Simulation summary

AgZn2GaO4 (I-42m)
functional: r2SCAN meta-GGA
mean on site force constant (Ag): 67 N/m
mean on site force constant (Zn): 153 N/m
mean on site force constant (Ga): 363 N/m
mean on site force constant (O): 210 N/m

a-As–Te–S (19 at.% As, 8 at.% Te and 73 at.% S)
functional: r2SCAN+rVV10
remark: a learned potential made the glass; this method failed its lab check; its conductivities tend to be low
Allen-Feldman thermal conductivity (600 K): 0.160 W/(m K)

Ni2TiO4 (Fd-3m)
functional: r2SCAN+U, by a search for non-collinear orders
net moment with spins free to turn: 4.00 μB per formula unit

CuAlGeS₄ (I-4, tetragonal), conduction-band electrons
functional: r2SCAN + SOC
Seebeck coefficient at 300 K (doping 1e+18 per cm³): -478 μV/K
Seebeck coefficient at 300 K (doping 1e+19 per cm³): -284 μV/K
Seebeck coefficient at 300 K (doping 1e+20 per cm³): -125 μV/K
Seebeck coefficient at 300 K (doping 1e+21 per cm³): -59 μV/K